First-principles data

| Formula | Space group | Method | Electronic heat capacity coefficient γ [mJ/(mol K²)] |
|---|---|---|---|
| Al<sub>2</sub>Cu<sub>3</sub>NiTi<sub>2</sub> | Pn-3m | PBEsol+DMFT | 10.032 |
| Ga<sub>3</sub>Hf<sub>3</sub>NiRh<sub>2</sub> | P-62m | PBEsol+DMFT | 14.499 |